Computed values

Crystal & Symmetry & Theory & Result \\
\hline
Mn₂Al₂SiGe & Imma, no. 74 & SevenNet-l3i5 (machine-learned potential) & cell volume V (24 atoms) 346.9 Å³ \\
YSc₂BN₄ & I4/mmm, no. 139 & DFT-PBEsol & cell volume 180.3 Å³; number of atoms in the cell 16 \\
RbInO₂ & R3̄m, no. 166 & MACE-MPA-0 (machine-learned potential) & volume of the conventional unit cell (hexagonal axes, 12 atoms) 194.8 Å³ \\
InFeF₆ & P1̄, no. 2 & PBEsol0 & conventional cell volume (8 atoms) 113.8 Å³; volume per atom 14.22 Å³ \\
Nb₄CoRu₃Al₂ & C2, no. 5 & DFT-PBEsol & volume of the conventional unit cell (20 atoms) 311.5 Å³ \\
GdLaO2 & C2/m & DFT-PBEsol & unit-cell volume 122.4 Å³; number of atoms in the cell 8 \\
TiAg₂ & P4/nmm, no. 129 & DFT-PBEsol & unit cell volume 99.76 Å³; number of atoms in the cell 6 \\
AgCrTe₂ & R3̄m, no. 166 & PET-OMat-S (machine-learned potential) & cell volume (hexagonal axes) 347.7 Å³; number of atoms in the cell 12 \\